formula, space group, theory, result
Fe3Si3P, Pnma, GGA-PBE, volume of the unit cell 339.9 Å³; number of formula units Z 4
tetragonal Au4 O4 Si1, No. 86, GGA-PBEsol, volume of the conventional unit cell 265.9 Å³; number of formula units Z 2; volume per atom 14.77 Å³
monoclinic Cl1 La1 O2 Pb1, No. 11, HSE, cell volume V (Z = 2) 228.8 Å³
triclinic Bi4 O7, No. 2, HSE06+D3, volume of the conventional unit cell 330.4 Å³; number of formula units Z 2
cubic BaSiF₆ (barium hexafluorosilicate), No. 225, r²SCAN+D4, cell volume (32 atoms) 625.0 Å³
cubic ordered Li₂Se₀.₂₅S₀.₇₅, No. 221, AM05, unit cell volume 195.4 Å³; number of atoms in the cell 12
monoclinic Cu2 Pt1, No. 10, r²SCAN, volume of the unit cell (12 atoms) 154.3 Å³
YNbC2, R-3m, MACE-MPA-0 (machine-learned potential), unit cell volume (hexagonal axes) 160.4 Å³; number of formula units Z 3
rhombohedral Hf1 N4 Zr3, No. 166, GGA-PBEsol, volume of the conventional unit cell (hexagonal axes) 280.5 Å³; number of formula units Z 3
cubic Co2 Mn1 Ti1, No. 225, PET-OMat-S (machine-learned potential), conventional cell volume 199.9 Å³; number of atoms in the cell 16
rocksalt calcium sulfide, No. 225, GGA-PBEsol, unit-cell volume (8 atoms) 178.6 Å³
tetrarooseveltite (bismuth arsenate), -, r²SCAN+rVV10, volume of the conventional unit cell 300.7 Å³; number of formula units Z 4; volume per atom 12.53 Å³